Calculated properties

According to r²SCAN, rhombohedral Ba6SnNb4O18 (barium tin niobium oxide) [R-3m, no. 166] has a volume of the conventional unit cell (hexagonal axes) of 1248 Å³ and a number of formula units Z of 3.